Simulation summary

Compound; Space group; Method; Result
LiZr2(PO4)3; P21/c; r2SCAN shifted to the HSE06 gap; "long-wavelength refractive index 1.67; optical permittivity ε_opt 2.77; index of refraction n for 589 nm light 1.68; long-wavelength refractive-index anisotropy 0.004; double refraction for 589 nm light 0.005; Abbe number Vd 49"
Cs2Ag2HgCl6; R-3m; r2SCAN+rVV10 shifted to the HSE06 gap; "long-wavelength refractive index 1.87; optical permittivity ε_opt 3.48; index of refraction n for 589 nm light 1.95; long-wavelength refractive-index anisotropy 0.057; double refraction for 589 nm light 0.100; photon energy hν at the 1 per micron onset of direct absorption 2.53 eV"
half-Heusler NbIrSn; -; r2SCAN shifted to the HSE06 gap; "long-wavelength refractive index 4.19; optical permittivity ε_opt 17.6; index of refraction n for 589 nm light 5.69; photon energy hν at the 1 per micron onset of direct absorption 1.81 eV; theoretical absorption threshold measured from the band-gap energy 0.52 eV; photon energy hν at the 10 per micron onset of direct absorption 2.12 eV"
KBaLaF6; P-6; r2SCAN shifted to the HSE06 gap; "long-wavelength refractive index 1.53; optical permittivity ε_opt 2.33; index of refraction n for 589 nm light 1.53; long-wavelength refractive-index anisotropy 0.007; double refraction for 589 nm light 0.007; Abbe number Vd 97"